Simulation summary

With r2SCAN meta-GGA, we obtain for TmCoGe [Pnma] a net magnetisation without the 4f contribution of 0.00 μB per formula unit.
Calculations on BaTbMn2O6 [Cmmm] with r2SCAN+U (remark: 4f levels left out) yield a net magnetisation without the 4f contribution of 7 μB per formula unit, a magnetisation excluding the 4f contribution of 0.70 T and a spin polarization P at EF (%, excl. 4f moments) of 100.
Calculations on PrCoGe [P4/nmm] with r2SCAN meta-GGA yield a net magnetisation without the 4f contribution of 0.00 μB per formula unit.
With r2SCAN meta-GGA, we obtain for TbMn6Sn6 [P6/mmm] a net magnetisation without the 4f contribution of 20.90 μB per formula unit, a magnetisation excluding the 4f contribution of 0.95 T and a spin polarization P at EF (%, excl. 4f moments) of -34.
With r2SCAN meta-GGA, we obtain for Er2Co7B3 [P6/mmm] a net magnetisation without the 4f contribution of 5.68 μB per formula unit and a magnetisation excluding the 4f contribution of 0.49 T.
With r2SCAN meta-GGA, we obtain for Sm3CoAlS7 [P63] a net magnetisation without the 4f contribution of 0.00 μB per formula unit.
Calculations on ErTi2Ga4 [I4/mmm] with r2SCAN meta-GGA yield a net magnetisation without the 4f contribution of 0.00 μB per formula unit.
Calculations on β-Nd with r2SCAN meta-GGA yield a net magnetisation without the 4f contribution of 0.50 μB per formula unit, a magnetisation excluding the 4f contribution of 0.16 T and a spin polarization P at EF (%, excl. 4f moments) of 21.